DFT results

| Crystal | Space group | System | Functional | Remark | Result | measured |
|---|---|---|---|---|---|---|
| Ba2BiO4 | #1 | conduction electrons | r2SCAN + spin-orbit coupling | The undoped crystal's own electrons and holes change the coefficient by 10 μV/K or more up to 10¹⁸ per cm³ at 300 K, up to 10¹⁹ at 600 K and up to 10²⁰ at 900 K, and the second set's often at heavier doping and lower temperature too. Those values hang on the gap, and on giving electrons and holes the same relaxation time. r2SCAN usually makes a gap too narrow. HSE06 gives these bands a gap of 0.59 eV | 300 K Seebeck coefficient when doped to 1e+18 carriers per cubic centimeter -354 μV K⁻¹; 300 K Seebeck coefficient when doped to 1e+19 carriers per cubic centimeter -335 μV K⁻¹; 300 K Seebeck coefficient when doped to 1e+20 carriers per cubic centimeter -152 μV K⁻¹; 300 K Seebeck coefficient when doped to 1e+21 carriers per cubic centimeter -27 μV K⁻¹ | - |
| Cu3Sn | #194 | -2% biaxial strain in the (0001) plane | HSE06 | - | computed bandgap 0.00 eV | unstrained Cu3Sn (phase not stated): band gap 0 eV (a metal, no gap) |
| SrYIn2 | #123 | - | r²SCAN | - | EFG Vzz (In) -3.84 ×10²¹ V/m²; EFG asymmetry parameter η at the In site 0.58; In quadrupolar coupling constant CQ (absolute value) 71.7 MHz; highest nuclear quadrupole resonance frequency of indium 11.6 MHz | - |
| delafossite CuInO2 | R-3m | - | B3LYP | - | formation energy from the elements -1.32 eV/atom | - |
| MgPd2Pt5 | #139 | - | r²SCAN | - | ρ × λ (worst axis) 14.2 ×10⁻¹⁶ Ω m² | - |
| beta-Ge3N4 | #176 | at 10 GPa | OFR2 | - | computed lowest direct bandgap 2.526 eV | - |
| Y6IrO12 | R-3 | +1.5% uniaxial strain along [0001] | r²SCAN | - | lattice parameter a 9.724 angstrom; lattice constant c 9.471 angstrom; mass density 5.894 g/cm³; nearest-neighbor distance averaged over all atoms 2.102 angstrom; minimum distance from O to its nearest neighbors 1.959 angstrom; maximum distance from O to its first-shell neighbors 2.302 angstrom | - |
| Hg3O(AsO4) | #14 | - | r²SCAN | - | formation energy from the elements -0.80 eV/atom | - |